r2SCAN meta-GGA gives La3AlC3 (Pmma) an average interband ε_2 from 800 to 2500 nm of 18.3, a mean absorption cross section per unit volume of a small sphere in water at wavelengths from 700 to 1350 nm of 7.6 μm² per μm³ and a mean absorption cross section per unit volume of a small sphere in water at wavelengths from 400 to 700 nm of 23.0 μm² per μm³.